CeAg₂In Heusler compound
functional: PET-OMat-S (machine-learned potential)
cell volume: 362.4 Å³
number of formula units Z: 4

Mo₃WTe₈ in No. 187
functional: r2SCAN+rVV10
cell volume: 339.5 Å³
number of formula units Z: 1